[HSE] Ta2Ti2Cu3 in P3m1: volume of the conventional unit cell = 104.4 Å³, number of atoms in the cell = 7